Simulation summary

## K2RbH2F in I4/mmm
HSE results
cell volume V: 273.9 Å³
number of formula units Z: 2

## Ge2Sn in P3m1
GFN1-xTB (tight binding) results
cell volume V (6 atoms): 161.5 Å³
volume per atom: 26.91 Å³

## MgHgTe2 in P-4m2
DFT-LDA results
cell volume V: 130.7 Å³
number of formula units Z: 1
volume per atom: 32.69 Å³

## Ti3C in R-3
r²SCAN results
cell volume V (hexagonal axes, Z = 6): 348.5 Å³

## ordered Ba0.5Sr0.5LaSe3 in Cm
r²SCAN results
cell volume V (20 atoms): 736.0 Å³

## C2H4O2SSe in Pc
HSE06+D3 results
cell volume V (20 atoms): 239.6 Å³
volume per atom: 11.98 Å³

## ZrTeSe4 in C2/m
DFT-LDA results
cell volume V (Z = 2): 306.3 Å³

## ZnSe in P42/mnm
r²SCAN results
cell volume V (Z = 4): 191.2 Å³

## AlNaSi2 in I-42d
r²SCAN results
cell volume V (32 atoms): 645.8 Å³

## Ir7Nb in Fm-3m
OFR2 results
cell volume V (32 atoms): 461.6 Å³

## ZrCuGe2 in P4/nmm
DFT-LDA results
cell volume V: 126.7 Å³
number of formula units Z: 2
volume per atom: 15.83 Å³

## NiIn2 in P-3m1
GGA-PBE results
cell volume V: 60.27 Å³
number of formula units Z: 1